Calculated properties

At the r2SCAN+U level, CdMn2O4 (I41/amd, #141) shows a largest spin moment within a sphere of 3.35 μB, a mean spin splitting in the top 1 eV of filled states of 0.090 eV and a mean spin splitting in the bottom 1 eV of empty states of 0.016 eV.